Simulation summary

| Crystal | Symmetry | Functional | Result |
|---|---|---|---|
| orthorhombic Zn2SnPbAs2Sb2 | Fmm2, No. 42 | PBEsol | cell volume 916.7 Å³; number of atoms in the cell 32; volume per atom 28.65 Å³ |
| tetragonal Ag2CuSnSe4 | I-4, No. 82 | SevenNet-l3i5 (machine-learned potential) | cell volume 423.9 Å³; number of formula units Z 2 |